Simulation summary

MgFeTi<sub>4</sub>O<sub>10</sub> [Amm2, no. 38] was studied in r2SCAN+U, where its bulk modulus equals 181 GPa. Mg<sub>2</sub>HfTiN<sub>4</sub> [P2/m, no. 10] was studied in r2SCAN meta-GGA, where its bulk modulus equals 206 GPa.